Simulation summary

a-Ge–Sb–Se (36 at.% Ge, 28 at.% Sb and 36 at.% Se) by r2SCAN+rVV10 (remark: a learned potential made the glass) → mass density 5.255 g/cm³, modulus of elasticity 34.233 GPa, ⟨CN⟩ 3.050, mean bond distance 2.588 Å, ΔEf -0.039 eV/atom
La2Au2Ga3 (C2/m) by DFT (r2SCAN) → DOS(EF) 0.58 per eV per atom
Ti2AlN(0001) [P6_3/mmc]/lanthanum oxide (0001) [P-3m1] interface by r2SCAN+rVV10 (remark: this method failed a lab check: work of separation) → ideal work of separation 2.24 J/m²
Ir6CoGa5 (Immm) by DFT (PBEsol) → DOS within ~0.4 eV of EF 0.512 states/eV per atom, DOS spin polarization near EF -40.61 %, largest local magnetic moment (spin contribution) 1.738 μB